First-principles data

1. Tl2HgSiSe4 (space group I-42m, no. 121): r2SCAN+rVV10 highest phonon frequency ω_max 415 cm^-1, highest LO phonon frequency at Γ 415 cm^-1
2. CsGdCdSe3 (space group Cmcm, no. 63): r2SCAN+rVV10 highest phonon frequency ω_max 216 cm^-1, highest LO phonon frequency at Γ 216 cm^-1, phonon band centre 110 cm^-1, Debye temperature ΘD based on the mean phonon frequency ⟨ω⟩ 211 K, max. phononic bandgap width 0 cm^-1, zero-point energy (ZPE) 20.5 meV per atom
3. RbCr(SO4)2 (space group P-3, no. 147): r2SCAN+U highest phonon frequency ω_max 1278 cm^-1, phonon band centre 494 cm^-1, Debye temperature ΘD based on the mean phonon frequency ⟨ω⟩ 948 K, max. phononic bandgap width 336 cm^-1, zero-point energy (ZPE) 91.9 meV per atom, constant-volume specific heat capacity at 298 K 0.590 J g⁻¹ K⁻¹
4. vanadium(II) selenide (VSe) (space group P63/mmc, no. 194): DFT (r2SCAN) highest phonon frequency ω_max 275 cm^-1, phonon band centre 178 cm^-1, Debye temperature ΘD based on the mean phonon frequency ⟨ω⟩ 341 K, max. phononic bandgap width 0 cm^-1, zero-point energy (ZPE) 33.0 meV per atom, constant-volume specific heat capacity at 298 K 0.360 J g⁻¹ K⁻¹
5. AuAsO2 (space group C2): r2SCAN+rVV10 highest phonon frequency ω_max 887 cm^-1, highest LO phonon frequency at Γ 887 cm^-1, phonon band centre 323 cm^-1, Debye temperature ΘD based on the mean phonon frequency ⟨ω⟩ 619 K, max. phononic bandgap width 109 cm^-1, zero-point energy (ZPE) 60.0 meV per atom
6. Y2In2SeS3 (space group P3m1, no. 156): r2SCAN+rVV10 highest phonon frequency ω_max 305 cm^-1, highest LO phonon frequency at Γ 305 cm^-1, phonon band centre 142 cm^-1, Debye temperature ΘD based on the mean phonon frequency ⟨ω⟩ 273 K, max. phononic bandgap width 0 cm^-1, zero-point energy (ZPE) 26.5 meV per atom
7. InSiSe3 (space group P-31m, no. 162): r2SCAN+rVV10 highest phonon frequency ω_max 545 cm^-1, phonon band centre 182 cm^-1, Debye temperature ΘD based on the mean phonon frequency ⟨ω⟩ 350 K, max. phononic bandgap width 108 cm^-1, zero-point energy (ZPE) 33.9 meV per atom, constant-volume specific heat capacity at 298 K 0.301 J g⁻¹ K⁻¹
8. AgAl5Te8 (space group P-42m, no. 111): r2SCAN+rVV10 highest phonon frequency ω_max 368 cm^-1, highest LO phonon frequency at Γ 368 cm^-1, phonon band centre 163 cm^-1, Debye temperature ΘD based on the mean phonon frequency ⟨ω⟩ 313 K, max. phononic bandgap width 93 cm^-1, zero-point energy (ZPE) 30.3 meV per atom
9. La2ScRhO6 (space group P21/c, no. 14): DFT (r2SCAN) highest phonon frequency ω_max 688 cm^-1, phonon band centre 320 cm^-1, Debye temperature ΘD based on the mean phonon frequency ⟨ω⟩ 613 K, max. phononic bandgap width 45 cm^-1, zero-point energy (ZPE) 59.4 meV per atom, constant-volume specific heat capacity at 298 K 0.383 J g⁻¹ K⁻¹
10. VAu4 (space group I4/m, no. 87): DFT (r2SCAN) highest phonon frequency ω_max 198 cm^-1, phonon band centre 108 cm^-1, Debye temperature ΘD based on the mean phonon frequency ⟨ω⟩ 208 K, max. phononic bandgap width 26 cm^-1, zero-point energy (ZPE) 20.1 meV per atom, constant-volume specific heat capacity at 298 K 0.145 J g⁻¹ K⁻¹
11. NaInSe2 (space group R-3m, no. 166): DFT (r2SCAN) highest phonon frequency ω_max 224 cm^-1, highest LO phonon frequency at Γ 224 cm^-1, phonon band centre 126 cm^-1, Debye temperature ΘD based on the mean phonon frequency ⟨ω⟩ 242 K, max. phononic bandgap width 0 cm^-1, zero-point energy (ZPE) 23.5 meV per atom
12. Cu2ZnGeTe2S2 (space group C2, no. 5): DFT (r2SCAN) highest phonon frequency ω_max 341 cm^-1, highest LO phonon frequency at Γ 341 cm^-1, phonon band centre 165 cm^-1, Debye temperature ΘD based on the mean phonon frequency ⟨ω⟩ 317 K, max. phononic bandgap width 27 cm^-1, zero-point energy (ZPE) 30.7 meV per atom
13. ordered Cd0.25Zn0.75Se (space group P-4m2, no. 115): r2SCAN+rVV10 highest phonon frequency ω_max 243 cm^-1, highest LO phonon frequency at Γ 243 cm^-1, phonon band centre 148 cm^-1, Debye temperature ΘD based on the mean phonon frequency ⟨ω⟩ 283 K, max. phononic bandgap width 0 cm^-1, zero-point energy (ZPE) 27.4 meV per atom
14. rhenium trioxide fluoride (ReO3F) (space group P2/c, no. 13): r2SCAN+rVV10 highest phonon frequency ω_max 1065 cm^-1, highest LO phonon frequency at Γ 1065 cm^-1, phonon band centre 408 cm^-1, Debye temperature ΘD based on the mean phonon frequency ⟨ω⟩ 783 K, max. phononic bandgap width 165 cm^-1, zero-point energy (ZPE) 75.9 meV per atom
15. Ag2GeS3 (space group Cmc21, no. 36): DFT (r2SCAN) highest phonon frequency ω_max 441 cm^-1, highest LO phonon frequency at Γ 438 cm^-1, phonon band centre 178 cm^-1, Debye temperature ΘD based on the mean phonon frequency ⟨ω⟩ 341 K, max. phononic bandgap width 25 cm^-1, zero-point energy (ZPE) 33.0 meV per atom
16. Zn3In2F8 (space group C2/m, no. 12): r2SCAN+rVV10 highest phonon frequency ω_max 452 cm^-1, highest LO phonon frequency at Γ 452 cm^-1, phonon band centre 219 cm^-1, Debye temperature ΘD based on the mean phonon frequency ⟨ω⟩ 420 K, max. phononic bandgap width 0 cm^-1, zero-point energy (ZPE) 40.7 meV per atom
17. BaBe2(BO3)2 (space group Fddd, no. 70): DFT (r2SCAN) highest phonon frequency ω_max 1459 cm^-1, highest LO phonon frequency at Γ 1459 cm^-1, phonon band centre 586 cm^-1, Debye temperature ΘD based on the mean phonon frequency ⟨ω⟩ 1125 K, max. phononic bandgap width 199 cm^-1, zero-point energy (ZPE) 109.0 meV per atom
18. scandium sesquiselenide (Sc2Se3) (space group Fddd, no. 70): DFT (r2SCAN) highest phonon frequency ω_max 307 cm^-1, highest LO phonon frequency at Γ 306 cm^-1, phonon band centre 164 cm^-1, Debye temperature ΘD based on the mean phonon frequency ⟨ω⟩ 315 K, max. phononic bandgap width 0 cm^-1, zero-point energy (ZPE) 30.5 meV per atom
19. La4MnOS6 (space group P63mc, no. 186): DFT (r2SCAN) highest phonon frequency ω_max 401 cm^-1, highest LO phonon frequency at Γ 396 cm^-1, phonon band centre 181 cm^-1, Debye temperature ΘD based on the mean phonon frequency ⟨ω⟩ 347 K, max. phononic bandgap width 52 cm^-1, zero-point energy (ZPE) 33.6 meV per atom
20. Sc3MgRu2 (space group P4/mmm): DFT (r2SCAN) highest phonon frequency ω_max 315 cm^-1, phonon band centre 184 cm^-1, Debye temperature ΘD based on the mean phonon frequency ⟨ω⟩ 353 K, max. phononic bandgap width 0 cm^-1, zero-point energy (ZPE) 34.2 meV per atom, constant-volume specific heat capacity at 298 K 0.386 J g⁻¹ K⁻¹
21. CHKN4O (space group P21/c, no. 14): r2SCAN+rVV10 highest phonon frequency ω_max 2930 cm^-1, highest LO phonon frequency at Γ 2926 cm^-1, phonon band centre 762 cm^-1, Debye temperature ΘD based on the mean phonon frequency ⟨ω⟩ 1462 K, max. phononic bandgap width 1084 cm^-1, zero-point energy (ZPE) 141.8 meV per atom
22. ordered Mg0.5Hg0.5S (space group Pna21, no. 33): DFT (r2SCAN) highest phonon frequency ω_max 391 cm^-1, highest LO phonon frequency at Γ 391 cm^-1, phonon band centre 197 cm^-1, Debye temperature ΘD based on the mean phonon frequency ⟨ω⟩ 377 K, max. phononic bandgap width 21 cm^-1, zero-point energy (ZPE) 36.6 meV per atom
23. DySBr (space group Pmmn, no. 59): r2SCAN+rVV10 highest phonon frequency ω_max 346 cm^-1, highest LO phonon frequency at Γ 346 cm^-1, phonon band centre 151 cm^-1, Debye temperature ΘD based on the mean phonon frequency ⟨ω⟩ 290 K, max. phononic bandgap width 0 cm^-1, zero-point energy (ZPE) 28.1 meV per atom
24. AgNiCo3O8 (space group C2/m): r2SCAN+U (remark: has imaginary modes; may be too low, without LO-TO splitting) highest phonon frequency ω_max 653 cm^-1